Calculated properties

Task: estimate the optB88-vdW result for intermetallic SrAu5 (F-43m).
Answer: volume of the conventional unit cell (Z = 4) 503.8 Å³

Task: estimate the PBEsol result for Ti2MoAu (P4/mmm).
Answer: volume of the conventional unit cell (4 atoms) 63.39 Å³